Simulation summary

With r2SCAN with the coupling to phonons, we obtain for V2RuN in P63/mmc a linear specific heat coefficient at the r2SCAN level of 7.99 mJ/(mol K²). Calculations on Pr3GaGe3 in Imm2 with r2SCAN with the coupling to phonons yield a linear specific heat coefficient at the r2SCAN level of 9.84 mJ/(mol K²). With r2SCAN with the coupling to phonons, we obtain for Ta₂V₃Ge in Cmcm, #63 a linear specific heat coefficient at the r2SCAN level of 25.49 mJ/(mol K²). Calculations on NaAuIn₂ in Cmcm, #63 with r2SCAN with the coupling to phonons yield a linear specific heat coefficient at the r2SCAN level of 4.07 mJ/(mol K²).